Computed values

Formula  Space group  System  Method  Remark  Result  experiment
BaSrAgZn  Amm2  -  r²SCAN  -  shear modulus μ 8.1 GPa; Young's modulus E 21.7 GPa; Poisson's coefficient ν 0.34; mass density 4.85 g/cm3; bulk modulus 22.0 GPa; universal elastic anisotropy index 0.60  -
Na3NpCl6  No. 148  -  r2SCAN+U  -  Np-site μ_spin magnitude (incl. SOC) 3.59 μ_B; total spin magnetic moment with spin-orbit coupling 3.88 μB per formula unit  -
NaAlSe2  No. 5  -  MACE-MPA-0 (machine-learned potential)  -  bulk modulus K 12 GPa  -
double perovskite Sr2NdSbO6  -  -  r²SCAN  4f levels left out  energy above the ground-state hull 0.0 meV/atom; mass density 6.03 g/cm3; ΔEf with SOC -2.840 eV per atom  Sr2NdSbO6 (tetragonal): density = 6.13 g/cm³
WSi2C3  No. 119  (100) surface plane, slab thickness = 4.7 Å  r²SCAN  -  surface electron affinity (EA) 5.11 eV  -
AgCNS  No. 58  -  r²SCAN  -  lowest zone-center optical phonon frequency (negative if imaginary) 10.64 cm⁻¹  -
Si2CN4  No. 41  Ni-for-Si substitution (Ni_Si), 25% Ni doping  PBEsol+SOC  doubtful: the moment doesn't fit the electron count, so bands are partly filled on this k-mesh  total spin moment ms of the cell 2.217 μ_B; largest on-site spin moment 1.290 μ_B; largest orbital moment magnitude on any atom 0.082 μ_B  -
orthorhombic LaYO3(110) covered by hexagonal Be(0001)  -  -  r2SCAN+rVV10 with HSE06 band edges  this method failed a lab check: a barrier's change between two metals on one substrate  electron Schottky barrier 2.04 eV; hole Schottky barrier 4.31 eV  -
ReBrCl3  C2/m  -  HSE06  -  computed energy gap 2.25 eV  -
zinc-blende InP  F-43m  -  r²SCAN  -  longitudinal velocity of sound 4.93 km/s; transverse sound speed cT 2.70 km/s; Debye temperature θD 301 K  longitudinal speed of sound = 5.16 km/s, transverse speed of sound = 3.1 km/s, Debye temperature = 321 K (zincblende, 300 K)
PbInBr2F  No. 59  -  r2SCAN+rVV10  -  me* 0.47 m₀  -
AgInGa5  P4/mmm  -  PBEsol+D3(BJ)+SOC  -  density of states within about 0.2 eV of the Fermi energy 0.387 states/eV per atom  -